BaSr3Co4O12 [P1] was studied in r2SCAN+U and PBEsol+U, where its centre of the most intense infrared absorption band equals 484 1/cm, its intensity of the strongest infrared line equals 5047 km/mol, its total IR intensity equals 13016 km/mol and its highest polar LO phonon frequency equals 683 1/cm.

tetragonal CuOSeY [#129] was studied in r2SCAN, where its centre of the most intense infrared absorption band equals 373 1/cm, its intensity of the strongest infrared line equals 1388 km/mol, its total IR intensity equals 2609 km/mol and its highest polar LO phonon frequency equals 581 1/cm.

Within r2SCAN, trigonal CdO4Zn3 [#156] is found to have a centre of the most intense infrared absorption band of 360 1/cm, an intensity of the strongest infrared line of 2455 km/mol, a total IR intensity of 4252 km/mol and a highest polar LO phonon frequency of 581 1/cm.

Within r2SCAN+rVV10 and r2SCAN, Sn(NH2)2F2 [C2/m] is found to have a centre of the most intense infrared absorption band of 3339 1/cm, an intensity of the strongest infrared line of 1234 km/mol, a total IR intensity of 3840 km/mol and a highest polar LO phonon frequency of 3514 1/cm.